DFT results

According to r²SCAN, tetragonal CaFe₂As₂ (calcium iron arsenide) [I4/mmm] has a heat capacity at 50 K and constant volume of 37.0 J/(mol K), a heat capacity at 100 K and constant volume of 79.0 J/(mol K), a heat capacity at 200 K and constant volume of 109.0 J/(mol K), a heat capacity at 298 K and constant volume of 117.5 J/(mol K), a heat capacity at 600 K and constant volume of 123.0 J/(mol K) and a heat capacity at 1000 K and constant volume of 124.0 J/(mol K).

At the r2SCAN+rVV10 level, amorphous Sn₀.₁₃Ge₀.₄₈Te₀.₂₃Se₀.₁₆ (remark: a learned potential made the glass) shows a S_vib(300 K) of 5.11 k_B per atom and a zero-point vibrational energy of 23.9 meV per atom.

At the r²SCAN level, tetragonal SrTiPd₂ [P4/mmm] shows an energy above hull (E_hull) of 100 meV per atom, a cohesion energy of 4.15 eV/atom, a DOS(E_F) of 0.72 per eV per atom, an unrenormalised electronic heat capacity coefficient of 6.76 mJ/(mol K²) and a crystallographic density D_x of 7.22 g/cm³.

According to r²SCAN, trigonal Rh₃In₂Sn [P3̄m1] has an energy above hull (E_hull) of 58 meV per atom, a cohesion energy of 4.51 eV/atom, a DOS(E_F) of 0.67 per eV per atom, an unrenormalised electronic heat capacity coefficient of 9.48 mJ/(mol K²), a crystallographic density D_x of 10.95 g/cm³ and a ΔE_f with SOC of -0.446 eV/atom.

At the r²SCAN level, orthorhombic FeRu₆Al₅ [Cmmm] shows an energy above hull (E_hull) of 4 meV per atom, a cohesion energy of 5.64 eV/atom, a DOS(E_F) of 0.65 per eV per atom, an unrenormalised electronic heat capacity coefficient of 18.5 mJ/(mol K²) and a crystallographic density D_x of 8.38 g/cm³.

At the r2SCAN+U level, LiNbO3-type LiUO₃ shows a 50 K vibrational entropy of 9.5 J/(mol K), a 100 K vibrational entropy of 30.5 J/(mol K), a 200 K vibrational entropy of 74.5 J/(mol K), a 298 K vibrational entropy of 111.5 J/(mol K), a 600 K vibrational entropy of 188.5 J/(mol K) and a 1000 K vibrational entropy of 250.0 J/(mol K).

At the r2SCAN+rVV10 level, hexagonal Cs₃Nb₂Cl₉ [P6₃/mmc] shows a 50 K vibrational entropy of 95 J/(mol K), a 100 K vibrational entropy of 225 J/(mol K), a 200 K vibrational entropy of 417 J/(mol K), a 298 K vibrational entropy of 546 J/(mol K), a 600 K vibrational entropy of 783 J/(mol K) and a 1000 K vibrational entropy of 959 J/(mol K).

According to PBEsol+DMFT, TiSnS2Se2 [Pm] (at 6 GPa) has a Sommerfeld parameter γ of 2.862 mJ/(mol K²).